Q: What does r²SCAN give for Ti 2p in Ge3 Ti5 (P63/mcm, #193) (reference: titanium, in space group 194)?
A: The binding energy from the Fermi level is 453.82 eV, the binding energy shift is 0.02 eV, the initial state part of the shift is 0.04 eV and the screening part of the shift is -0.02 eV.